First-principles data

Q: What does r²SCAN+D3(BJ) give for Hf₂NbSnS₈ (space group P2/m) (uniaxial strain ε = -1% along [001])?
A: The d_max from Nb to its first coordination shell is 2.495 Å and the average transverse strain is 0.236 %.